At the r²SCAN+rVV10 level, the PbLa3I3 (110) surface (I4132) (outermost layer a half layer of La2I4, subsurface PbLa3I3) shows an E_vac − EF of 2.90 eV.
According to r²SCAN, the T-phase Mg3Mn2Al18 (111) surface (outermost layer Mg, subsurface 3 Al) has an E_vac − EF of 4.00 eV.
According to r²SCAN, the Ni8Pt (100) surface (I4/mmm) has an E_vac − EF of 4.31 eV.
According to HSEsol, the NbNi2 (110) surface (Cmcm) (7.7 Å thick film) has an E_vac − EF of 3.61 eV.
At the r²SCAN+rVV10 level, a (010) slab of scandium digermanide (ScGe2) (Cmcm) shows an E_vac − EF of 4.93 eV.
At the r²SCAN+SOC level, the BaSrZnAl (11-20) surface (R3m) (4.5 Å thick film) shows an E_vac − EF of 2.59 eV.
At the GGA-PBEsol level, the (11-20) surface of LaZnAsN (P63mc) (10.0 Å film) shows an E_vac − EF of 4.14 eV.
At the HISS+SOC level, a film with its surfaces parallel to the (101) planes of HfPt2 (t_film ≈ 13 Å, surface ∥ parent {301}_tet, Ni replacing the outermost Pt) shows an E_vac − EF of 4.24 eV.
According to r²SCAN, the Ba2AgSi3 (010) surface (Fddd) (outermost layer a half layer of Ba, subsurface AgSi2) has an E_vac − EF of 2.15 eV.
At the r²SCAN level, the Ca2NiZn (100) surface (P21/m) (outermost layer Zn, subsurface Ca) shows an E_vac − EF of 3.30 eV.
At the HSE level, a film with its surfaces parallel to the (100) planes of BaAg2Ge2 (film thickness ~9 Å) shows an E_vac − EF of 3.65 eV.
At the r²SCAN level, the (10-10) surface of Sr4Mn3Ge3O15 (P63/m) (ending in O over Sr, O and SrO2) shows an E_vac − EF of 3.36 eV.
At the BLYP level, a film with its surfaces parallel to the (100) planes of BaPdSn3 (film thickness ~10 Å) shows an E_vac − EF of 3.08 eV.
According to r²SCAN, the (100) surface of Zr8N3O2 (C2/m) (15.6 Å film) has an E_vac − EF of 4.27 eV.
According to HSE, the Nb4N5 (110) surface (I4/m) (4.8 Å thick film) (remark: doubtful) has an E_vac − EF of 3.45 eV.
At the r²SCAN level, the Sc2CuGe (011) surface (P21/m) shows an E_vac − EF of 3.33 eV.
At the HSEsol+SOC level, a (001) slab of nickel germanide (NiGe) (P4/nmm) (19.2 Å thick film) shows an E_vac − EF of 4.74 eV.
At the r²SCAN level, the TaRu (100) surface (P4/mmm) (outermost layer Ta, subsurface Ru) shows an E_vac − EF of 4.16 eV.
According to r²SCAN, the Ca2SnGe2 (110) surface (P4/mbm) (outermost layer a half layer of Sn, subsurface Ca) has an E_vac − EF of 3.60 eV.
At the r²SCAN level, the Ti2CoPd (100) surface (P4/mmm) (outermost layer a half layer of CoPd, subsurface 2 Ti) shows an E_vac − EF of 4.18 eV.
At the r²SCAN level, the perovskite-type PrRh3B (211) surface shows an E_vac − EF of 3.70 eV.
According to BEEF-vdW, the MgMnZn6 (010) surface (Amm2) (12.4 Å thick film) has an E_vac − EF of 4.06 eV.
At the r²SCAN level, the Mg3Co2Ru (111) surface (Fd-3m) shows an E_vac − EF of 3.64 eV.
According to r²SCAN, the YNi3Al9 (10-11) surface (R32) (outermost layer a half layer of Al, subsurface Al and Ni) has an E_vac − EF of 4.58 eV.